Compound & Space group & Method & Result \\
\hline
Nb₂Co₂GaSb & I4̄2d, #122 & DFT-r2SCAN & piezoelectric stress coefficient e_33 maximized over crystal orientation 1.16 C/m2; maximum longitudinal piezoelectric strain coefficient 6.7 pC/N; maximum shear piezoelectric charge constant 11.7 pC/N; hydrostatic d coefficient magnitude 0.0 pC/N; largest longitudinal piezoelectric voltage constant 21.6 mV m/N; largest electromechanical coupling k_t² 1.5 % \\
MoO3 & Pc & r2SCAN+rVV10 and r2SCAN & piezoelectric stress coefficient e_33 maximized over crystal orientation 4.54 C/m2; maximum longitudinal piezoelectric strain coefficient 118 pC/N; maximum shear piezoelectric charge constant 242 pC/N; hydrostatic d coefficient magnitude 13.5 pC/N; largest longitudinal piezoelectric voltage constant 149 mV m/N; largest electromechanical coupling k_t² 66.0 % \\
CuAlTeSe & Cc & DFT-r2SCAN & piezoelectric stress coefficient e_33 maximized over crystal orientation 0.04 C/m2; maximum longitudinal piezoelectric strain coefficient 0.7 pC/N; maximum shear piezoelectric charge constant 1.1 pC/N; hydrostatic d coefficient magnitude 0.1 pC/N; largest longitudinal piezoelectric voltage constant 8.6 mV m/N; largest electromechanical coupling k_t² 0.0 % \\
Zn2PtO4 & P4322 & DFT-r2SCAN & piezoelectric stress coefficient e_33 maximized over crystal orientation 0.00 C/m2; maximum longitudinal piezoelectric strain coefficient 0.0 pC/N; maximum shear piezoelectric charge constant 0.3 pC/N; hydrostatic d coefficient magnitude 0.0 pC/N; largest longitudinal piezoelectric voltage constant 0.0 mV m/N; largest electromechanical coupling k_t² 0.0 % \\
gamma-SeO2 & Pmc21 & r2SCAN+rVV10 and r2SCAN & piezoelectric stress coefficient e_33 maximized over crystal orientation 1.09 C/m2; maximum longitudinal piezoelectric strain coefficient 37.1 pC/N; maximum shear piezoelectric charge constant 68.2 pC/N; hydrostatic d coefficient magnitude 23.8 pC/N; largest longitudinal piezoelectric voltage constant 426 mV m/N; largest electromechanical coupling k_t² 27.9 % \\
K2PbO3 & Cmc21 & DFT-r2SCAN & piezoelectric stress coefficient e_33 maximized over crystal orientation 0.43 C/m2; maximum longitudinal piezoelectric strain coefficient 16.5 pC/N; maximum shear piezoelectric charge constant 29.4 pC/N; hydrostatic d coefficient magnitude 2.0 pC/N; largest longitudinal piezoelectric voltage constant 199 mV m/N; largest electromechanical coupling k_t² 3.6 % \\
Pb3Zr2TiO9 & Cm & DFT-r2SCAN & piezoelectric stress coefficient e_33 maximized over crystal orientation 6.74 C/m2; hydrostatic d coefficient magnitude 20.4 pC/N; largest longitudinal piezoelectric voltage constant 114 mV m/N; largest electromechanical coupling k_t² 33.8 %; maximum thickness-shear electromechanical coupling coefficient k² 63.2 %; highest transverse thin-film piezoelectric coefficient e_31,f 10.3 C/m2 \\
Ca₂ZrSnO₆ & R3, #146 & DFT-r2SCAN & piezoelectric stress coefficient e_33 maximized over crystal orientation 2.00 C/m2; maximum longitudinal piezoelectric strain coefficient 13.4 pC/N; maximum shear piezoelectric charge constant 12.4 pC/N; hydrostatic d coefficient magnitude 6.4 pC/N; largest longitudinal piezoelectric voltage constant 62.0 mV m/N; largest electromechanical coupling k_t² 9.4 % \\